Computed values

r²SCAN+U run on Co₃NbO₈ (space group Cc) finished: n-type DOS effective mass = 8.4 m_0, effective conduction band density of states (300 K) = 6.1e+20 per cm³, energy separation to the next conduction band of the same spin = 0.08 eV, m_h* = 4.8 m_0, valence-band density-of-states effective mass = 6.8 m_0, 300 K effective density of valence-band states N_V = 4.4e+20 per cm³
DFT (r2SCAN) run on TbMoN3 (space group I41), temperature: 300 finished: lattice thermal conductivity along the c axis at room temperature (BTE, r2SCAN) = 1.55 W/mK
GW (G0W0 from HSE06) run on AgCl₃ (space group R3̄m) finished: calculated band-gap energy = 2.76 eV
DFT (r2SCAN) run on Ba3SrMo4O16 (space group P1) (remark: signs depend on the cell's orientation) finished: e21 coefficient = 0.03 C m⁻², e22 coefficient = -0.04 C m⁻², e23 coefficient = 0.01 C m⁻², e24 coefficient = 0.03 C m⁻², e25 coefficient = -0.01 C m⁻², e26 coefficient = 0.02 C m⁻²
PET-OMat-S (machine-learned potential) run on HgPbSe (space group P4/nmm) finished: K_0 = 17 GPa
r²SCAN+U run on Cu2Mn(AsO4)2 (space group P-1) finished: elastic stiffness constant C44 = 46.5 GPa, elastic stiffness constant C55 = 33.2 GPa, elastic stiffness constant C66 = 52.6 GPa, elastic stiffness constant C14 = -1.2 GPa, elastic stiffness constant C15 = 28.6 GPa, elastic stiffness constant C16 = 10.9 GPa
DFT (r2SCAN) run on LaSc₅Al₄ (space group P4/mmm) finished: width of the hyperbolic region = 0.00 eV, average interband ε₂ between 800 and 2500 nm = 34
r²SCAN shifted to the HSE06 gap run on Zn₂ZrF₈ (space group C2/m) finished: refractive index at 589 nm nearly normal to the ab plane = 1.51, b-axis refractive index at 589 nm = 1.54, refractive index at 589 nm in a direction 3° from the a axis = 1.54
r²SCAN shifted to the HSE06 gap run on Sr₂CeZrO₆ (space group P2₁/c) finished: refractive index at 589 nm nearly normal to the ab plane = 2.03, b-axis refractive index at 589 nm = 2.04, refractive index at 589 nm in a direction 9° from the a axis = 2.04
r²SCAN+rVV10 run on Ba₅As₂O₂ (space group Ima2) finished: number of 5p electrons per barium atom in filled states = 5.9, occupied Ba 5p band center relative to the valence band maximum = -12.81 eV, number of 4s electrons per arsenic atom in filled states = 1.8, occupied As 4s band center relative to the valence band maximum = -8.70 eV, number of 4p electrons per arsenic atom in filled states = 4.8, occupied As 4p band center relative to the valence band maximum = -0.75 eV
r²SCAN with spin–orbit coupling run on defect zinc blende Si₃P₄ (remark: The undoped crystal's own electrons and holes change the coefficient by 10 μV/K or more up to 10¹⁸ per cm³ at 600 K and up to 10¹⁹ at 900 K, and the second set's often at heavier doping and lower temperature too. Those values hang on the gap, and on giving electrons and holes the same relaxation time. r2SCAN usually makes a gap too narrow. HSE06 gives these bands a gap of 1.02 eV) finished: σ/τ at zero doping and T = 300 K = 2.7e-05 ×10¹⁸ per Ω m s, σ/τ at zero doping and T = 600 K = 0.037 ×10¹⁸ per Ω m s, σ/τ at zero doping and T = 900 K = 0.53 ×10¹⁸ per Ω m s
DFT (r2SCAN) run on Tm5Re2O12 (space group C2/m) finished: elastic stiffness constant C11 = 337 GPa, elastic stiffness constant C12 = 111 GPa, elastic stiffness constant C13 = 137 GPa, elastic stiffness constant C22 = 369 GPa, elastic stiffness constant C23 = 91.2 GPa, elastic stiffness constant C33 = 329 GPa
r²SCAN+rVV10 and r²SCAN run on Cs₂SiS₃ (space group C2/m) finished: Fröhlich coupling constant α for electrons = 5.96, mean LO phonon frequency ω_LO = 20 meV
r²SCAN+rVV10 run on Ag3VS4 (space group P-43m) finished: average Bader volume of Ag = 22.5 Å³, average Bader volume of V = 9.7 Å³, average Bader volume of S = 29.8 Å³
DFT (r2SCAN) run on CaEuH₂Br₂ (space group P4mm) finished: n-type DOS effective mass = 0.53 m_0, effective conduction band density of states (300 K) = 9.7e+18 per cm³, energy separation to the next conduction band of the same spin = 0.72 eV, separation between E_c↑ and E_c↓ = 0.24 eV, valence-band density-of-states effective mass = 39 m_0, 300 K effective density of valence-band states N_V = 6.2e+21 per cm³
r²SCAN shifted to the HSE06 gap run on LiCoSe₂ (space group P3̄m1) finished: long-wavelength index of refraction = 3.49, optical dielectric constant = 12.2, n(589 nm) = 4.49, double refraction at long wavelengths = 0.518, Δn(589 nm) = 1.643, threshold energy for direct absorption of 1 per micrometer = 1.74 eV
r²SCAN+rVV10 run on TiTa₂S₆ (space group C2/m) finished: mean Bader charge on titanium atoms = 1.77 e, mean Bader charge on tantalum atoms = 2.03 e, mean Bader charge on sulfur atoms = -0.97 e
DFT (r2SCAN) run on BiCu₂O₂(AsO₄) (space group Pnma), at 300 K finished: median group velocity v_g of the heat carriers in the direction of maximum thermal conductivity = 1.5 km s⁻¹, median relaxation time of heat-carrying phonons along the highest-κ direction = 5.0 ps
r²SCAN shifted to the HSE06 gap run on Li₂PbSnSeS₃ (space group Cm) finished: refractive index at 589 nm in a direction 24° from the a axis = 2.76, b-axis refractive index at 589 nm = 2.84, refractive index (589 nm, 16° from c) = 2.89
r²SCAN shifted to the HSE06 gap run on KLiZnH₄ (space group P6₃) finished: threshold energy for direct absorption of 1 per micrometer = 5.67 eV, calculated blueshift of the absorption onset from the bandgap = 0.10 eV, threshold energy for direct absorption of 10 per micrometer = 5.90 eV, optical absorption coefficient for vertical transitions at a wavelength of 589 nm = 0.00 per μm, ideal solar cell efficiency for a 0.5 μm thick absorber with direct absorption only = 0.0 %
HSE06 with spin–orbit coupling run on CuBSeS (space group I2₁2₁2₁), conduction-band electrons finished: maximum power factor divided by relaxation time at room temperature = 7.5 ×10¹⁰ W/(m K² s), maximum power factor divided by relaxation time at 600 K = 22 ×10¹⁰ W/(m K² s), maximum power factor divided by relaxation time at 900 K = 39 ×10¹⁰ W/(m K² s)
DFT (r2SCAN) run on ordered In₀.₂₅Al₀.₇₅BO₃ (space group R32), at 600 K finished: κ_ph ∥ a = 5.3 W/mK, b-axis lattice thermal conductivity = 5.3 W/mK, phonon thermal conductivity parallel to c = 5.5 W/mK
r²SCAN with spin–orbit coupling run on Ba₂SrBN₃ (space group P4/mmm) (remark: The undoped crystal's own electrons and holes change the coefficient by 10 μV/K or more up to 10¹⁸ per cm³ at 900 K, and the second set's often at heavier doping and lower temperature too. Those values hang on the gap, and on giving electrons and holes the same relaxation time. r2SCAN usually makes a gap too narrow) finished: σ/τ at zero doping and T = 600 K = 0.00014 ×10¹⁸ per Ω m s, σ/τ at zero doping and T = 900 K = 0.011 ×10¹⁸ per Ω m s
rev-vdW-DF2 run on ordered MoTe₁.₇₅Se₀.₂₅ (space group Cm), -1.2% biaxial strain in the (100) plane finished: cell volume per atom = 24.3 Å³ per atom
optB88-vdW run on SnI₂ (space group C2/m) finished: calculated band-gap energy = 1.60 eV [experimental value: band gap = 2.4 eV]
DFT (r2SCAN) run on Tl₃Cu₄USe₆ (space group P2₁/c) finished: energy above the ground-state hull = 0.0 meV/atom, cohesive energy = 3.68 eV per atom, density ρ = 7.78 g/cc, formation enthalpy with spin-orbit coupling = -0.627 eV per atom
r²SCAN+rVV10 run on NpSnCl₅ (space group P2₁/m) finished: electron effective mass m_e* along the b direction = 0.98 m_0, electron m* (∥ a) = 1.8 m_0
DFT (r2SCAN) run on La₂(SO₄)₃ (space group C2/c) finished: average Bader volume of La = 18.0 Å³, average Bader volume of S = 3.5 Å³, average Bader volume of O = 16.1 Å³
DFT (r2SCAN) run on Sc₂AgAl₈ (space group P4/mmm) finished: reflectivity at 450 nm = 62 %, reflectivity at 550 nm = 60 %, reflectivity at 633 nm = 54 %, reflectivity at 650 nm = 53 %
r²SCAN with HSE06 band edges run on brownmillerite Sr₂ScGaO₅, substitutional nickel on the scandium site finished: photoluminescence linewidth at room temperature for recombination of a conduction-band electron with the defect in charge state 0 = 0.70 eV
DFT (r2SCAN) run on ordered YIn₂.₅Ga₀.₅ (space group Pbam) finished: unscreened plasma frequency = 5.59 eV, rms Fermi velocity ⟨v_F²⟩^(1/2) = 7.94 ×10⁵ m/s, ρλ = 13.5 ×10⁻¹⁶ Ω m², minimum plasma frequency = 5.46 eV, maximum Drude plasma frequency = 5.82 eV, resistivity × MFP along the best axis = 12.2 ×10⁻¹⁶ Ω m²
DFT (r2SCAN) run on BaMg2V2O8 (space group R-3), at 600 K finished: κ_lat = 2.0 W/mK, isotopically pure lattice thermal conductivity = 2.0 W/mK, lattice thermal conductivity of a polycrystal with 100 nm grains = 1.9 W/mK, thermal diffusivity α (lattice only) = 0.69 mm²/s, isochoric volumetric heat capacity = 2.94 MJ/(m³ K), C_v-weighted anharmonic phonon linewidth as % of frequency = 4.7